## intermetallic CoGaAl2 (space group Cmcm), -3% biaxial strain in the (010) plane
PBEsol+DMFT results
electronic heat capacity coefficient γ: 3.468 mJ/(mol K²)